| Formula | Space group | Functional | Result |
|---|---|---|---|
| GeAsSe | C2/m | PET-OMAD-S+D3(BJ) (machine-learned potential) | volume of the unit cell 265.5 Å³; number of formula units Z 4 |
| Ag$_2$CuCoBa$_4$N$_2$ | I4/mmm | SevenNet-l3i5 (machine-learned potential) | unit cell volume 518.9 Å³; number of formula units Z 2 |
| In$_2$Sc$_2$YN$_5$ | Immm | PBEsol | unit-cell volume (20 atoms) 248.1 Å³; volume per atom 12.41 Å³ |
| Mo$_3$VC$_2$ | Pc | PBEsol | unit cell volume 141.9 Å³; number of formula units Z 2 |
| ZnLa$_7$Ca$_{16}$Sb$_8$O$_{48}$ | P1 | r²SCANh | unit-cell volume (Z = 1) 1101 Å³ |
| MgCe$_2$Rb$_3$Se$_6$ | C2/m | r²SCAN+rVV10 | conventional cell volume 734.4 Å³; number of formula units Z 2 |
| FeF$_3$ | C2/m | r²SCAN+U+rVV10 | unit-cell volume (Z = 4) 210.9 Å³ |
| In$_2$B$_5$Sb$_7$ | R3m | MACE-MPA-0 (machine-learned potential) | unit cell volume (hexagonal axes) 944.9 Å³; number of atoms in the cell 42; volume per atom 22.50 Å³ |
| MoReTe4 | P-6m2 | PBE+D3(BJ) | conventional cell volume 145.3 Å³; number of formula units Z 1 |
| Ga5Ge2Bi | R-3m | r²SCAN | conventional cell volume (hexagonal axes) 6113 Å³; number of formula units Z 30 |
| In$_2$Mg$_3$Se$_6$ | P$\bar{3}$m1 | r²SCAN | unit cell volume 276.8 Å³; number of formula units Z 1 |
| Ga$_4$As$_3$Sb | R3m | GFN1-xTB (tight binding) | volume of the conventional unit cell (hexagonal axes) 607.7 Å³; number of atoms in the cell 24 |
| PtTl$_2$I$_5$ | P2/m | r²SCAN+rVV10 | volume of the unit cell (Z = 2) 611.5 Å³; volume per atom 38.22 Å³ |
| TaLu$_4$C$_4$ | C2/m | r²SCAN | unit cell volume 547.6 Å³; number of atoms in the cell 36; volume per atom 15.21 Å³ |
| InAlSc | F$\bar{4}$3m | WC | cell volume 266.3 Å³; number of formula units Z 4 |
| Bi$_2$CF$_2$ | P$\bar{3}$m1 | r²SCAN+rVV10 | unit cell volume (5 atoms) 83.25 Å³ |
| MgOs2O6 | P321 | HSE06 | unit cell volume 276.2 Å³; number of formula units Z 3 |
| NbSrNO$_2$ | Ima2 | PET-OMAD-S (machine-learned potential) | unit cell volume 259.4 Å³; number of formula units Z 4 |
| ZnPd$_2$Cr | Fmmm | HSE06 | cell volume V (Z = 4) 236.9 Å³ |
| ScNbRuRh | F-43m | r²SCAN | volume of the conventional unit cell 257.1 Å³; number of formula units Z 4 |
| β-GeTe | - | PET-MAD-S 1.6 (machine-learned potential) | unit cell volume 213.1 Å³; number of formula units Z 4 |
| InPr2Te | R-3m | r²SCAN+rVV10 | volume of the conventional unit cell (hexagonal axes, 12 atoms) 395.2 Å³ |
| TiWO$_4$ | Pnna | PBEsol | unit cell volume (Z = 4) 233.2 Å³; volume per atom 9.718 Å³ |
| BiPbZnY$_2$ | R3m | r²SCAN | cell volume (hexagonal axes) 409.9 Å³; number of atoms in the cell 15 |
| Be2C3 | Pnnm | PBEsol | volume of the unit cell 80.72 Å³; number of atoms in the cell 10 |
| BaCuAlSi2 | I-4m2 | SevenNet-l3i5 (machine-learned potential) | cell volume (Z = 2) 203.0 Å³ |
| SnTe2O6 | Pa-3 | SevenNet-l3i5 (machine-learned potential) | unit cell volume 653.7 Å³; number of formula units Z 4 |
| TaNbW2C2 | Pm | PBEsol | unit cell volume 77.71 Å³; number of formula units Z 1; volume per atom 12.95 Å³ |
| TiTaC | I41md | PBEsol | cell volume V 316.6 Å³; number of formula units Z 8 |
| Na$_3$Cs$_2$H$_5$ | C2/m | PBEsol | unit cell volume 397.6 Å³; number of atoms in the cell 20 |
| C3H9N9O | P21 | r²SCAN+rVV10 | volume of the conventional unit cell 369.2 Å³; number of atoms in the cell 44 |
| I$_3$ClF$_{12}$ | Cm | PET-MAD-S 1.6+D3(BJ) (machine-learned potential) | conventional cell volume (Z = 2) 520.0 Å³; volume per atom 16.25 Å³ |